We ran PBEsol+DMFT on ErCrO4 (I41/a) and found that its γ$_{el}$ is 27.942 mJ/(mol K²).
We ran r2SCAN on LaAuZn2In (I-4m2) and found that its distance to the convex hull is 50 meV per atom, its cohesive energy of the solid is 3.07 eV/atom, its DOS at the Fermi level is 0.68 per eV per atom, its unrenormalized Sommerfeld coefficient γ$_{0}$ is 8.05 mJ/(mol K²), its density is 9.02 g/cm^3 and its ΔH$_{f}$ (incl. SOC) is -0.541 eV/atom.